| Compound | Space group | Functional | Unscreened free-electron (Drude) plasma energy [eV] | Minimum unscreened ħω_p over polarizations [eV] | Lowest bulk plasmon energy [eV] | Plasmonic FOM (−Re ε/Im ε) at 633 nm | Solar-weighted absorptance of an optically thick sample [%] | Light transmittance τv of a 10 nm layer [%] |
|---|---|---|---|---|---|---|---|---|
| Zn4Cu5Pt | C2/m | r2SCAN | 7.10 | 6.76 | 11.88 | 1.6 | 23 | 39 |